DFT results

| compound | symmetry | lab value | method | remark | c [Å] | min. O–1NN distance [Å] |
|---|---|---|---|---|---|---|
| tetragonal TiPbO₃ | P4mm | a = 3.904, c = 4.151 Å (tetragonal) | DFT (PBEsol) | doubtful | 4.259 | 1.763 |